First-principles data

monoclinic TlVBr4 [C2/m, #12] by r2SCAN+U+rVV10 => V spin moment magnitude (with SOC) 1.88 μ_B, total spin moment (SOC included) 2.00 μB per formula unit
monoclinic Ti4Pd3Au2 [C2/m, #12] by r2SCAN => Ti spin moment magnitude (with SOC) 0.70 μ_B
tetragonal Ni2RhPt [P4/mmm, #123] by r2SCAN => Ni spin moment magnitude (with SOC) 0.97 μ_B, Rh spin moment magnitude (with SOC) 0.86 μ_B, Pt spin moment magnitude (with SOC) 0.42 μ_B, total spin moment (SOC included) 3.05 μB per formula unit
rhombohedral Sc2Au17 [R-3m, #166] by r2SCAN => Sc spin moment magnitude (with SOC) 0.30 μ_B, total spin moment (SOC included) 0.80 μB per formula unit
cubic K2UTaO6 [Fm-3m, #225] by r2SCAN+U => U spin moment magnitude (with SOC) 0.84 μ_B
triclinic NiInHfS3 [P-1, #2] by r2SCAN => Ni spin moment magnitude (with SOC) 0.78 μ_B, total spin moment (SOC included) 0.99 μB per formula unit
trigonal Rb3Mg2PuCl9 [P-3m1, #164] by r2SCAN+U => Pu spin moment magnitude (with SOC) 5.29 μ_B, total spin moment (SOC included) 5.87 μB per formula unit
Tl4PaU3S12 [Im-3m] by r2SCAN+rVV10 => U spin moment magnitude (with SOC) 1.07 μ_B
monoclinic Tl3Cu2PdF9 [C2, #5] by r2SCAN+U => Cu spin moment magnitude (with SOC) 0.75 μ_B, Pd spin moment magnitude (with SOC) 1.33 μ_B
monoclinic Na3BiPu2Te6 [C2/m, #12] by r2SCAN+rVV10 => Pu spin moment magnitude (with SOC) 4.78 μ_B
tetragonal CrPd6Sb [P4/mmm, #123] by r2SCAN => Cr spin moment magnitude (with SOC) 3.48 μ_B
monoclinic Cr2TaS6 [C2/m, #12] by r2SCAN+rVV10 => Cr spin moment magnitude (with SOC) 2.41 μ_B
monoclinic RbMnNpS4 [P2_1/m, #11] by r2SCAN+rVV10 => Mn spin moment magnitude (with SOC) 3.22 μ_B, Np spin moment magnitude (with SOC) 3.11 μ_B, total spin moment (SOC included) 6.88 μB per formula unit
Rb3La2NpS6 [C2/m] by r2SCAN+rVV10 => Np spin moment magnitude (with SOC) 3.51 μ_B
monoclinic FrEuPS4 [P2_1/m, #11] by r2SCAN+rVV10 => Eu spin moment magnitude (with SOC) 6.80 μ_B, total spin moment (SOC included) 6.97 μB per formula unit
monoclinic Na2NpTi2S6 [C2/m, #12] by r2SCAN => Np spin moment magnitude (with SOC) 3.01 μ_B, Ti spin moment magnitude (with SOC) 0.65 μ_B, total spin moment (SOC included) 4.87 μB per formula unit
monoclinic Ag3IrBr2F6 [C2/m, #12] by r2SCAN => Ir spin moment magnitude (with SOC) 0.56 μ_B
half-Heusler URhSb by r2SCAN => U spin moment magnitude (with SOC) 1.77 μ_B
triclinic PbCuF6 [P-1, #2] by r2SCAN+U => Cu spin moment magnitude (with SOC) 0.82 μ_B
rhombohedral Ta3VSe8 [R-3m, #166] by r2SCAN+rVV10 => V spin moment magnitude (with SOC) 1.90 μ_B
tetragonal HfMn2Ga5 [I4/mmm, #139] by r2SCAN => Mn spin moment magnitude (with SOC) 3.23 μ_B, total spin moment (SOC included) 6.07 μB per formula unit
monoclinic InUS4 [P2/m, #10] by r2SCAN+rVV10 => U spin moment magnitude (with SOC) 1.10 μ_B
rhombohedral NaLa6OsI12 [R-3, #148] by r2SCAN+rVV10 => Os spin moment magnitude (with SOC) 0.14 μ_B
monoclinic Na2PbPuCl8 [P2/m, #10] by r2SCAN+U => Pu spin moment magnitude (with SOC) 3.70 μ_B, total spin moment (SOC included) 3.86 μB per formula unit